First-principles data

* Ni₄SiGe₃ (Pm): LDA unit cell volume 99.76 Å³, number of formula units Z 1
* Cd₂BeSeTe₂ (Imm2): r2SCAN+D4+SOC unit cell volume (Z = 2) 338.2 Å³
* cotunnite-type SnCl₂ (Pnma): rev-vdW-DF2 unit cell volume 318.7 Å³, number of atoms in the cell 12
* NbPtSi (Pnma): PBE unit cell volume (Z = 4) 185.0 Å³
* wurtzite BeO (P63mc): r²SCAN unit cell volume (4 atoms) 27.96 Å³
* Os2Rh5Cu (I4/mmm): PET-OMat-S (machine-learned potential) unit cell volume (Z = 2) 222.4 Å³
* Ba₄As₂Se (I4̄2d): r2SCANh unit cell volume 992.3 Å³, number of atoms in the cell 28
* Ag₄Sn (C2/m): PBEsol unit cell volume 178.2 Å³, number of formula units Z 2
* InBNAs (P6̄m2): PET-MAD-S 1.6+D3(BJ) (machine-learned potential) unit cell volume 75.78 Å³, number of formula units Z 1, volume per atom 18.95 Å³
* Y₄GaSbTe₂ (P2/m): r2SCAN+rVV10 unit cell volume (8 atoms) 228.5 Å³, volume per atom 28.56 Å³
* MgIn₂P₂ (P6₃/mmc): r²SCAN unit cell volume (10 atoms) 228.3 Å³, volume per atom 22.83 Å³
* Fe₄ZrSi₃ (P4/mmm): HISS unit cell volume (8 atoms) 89.02 Å³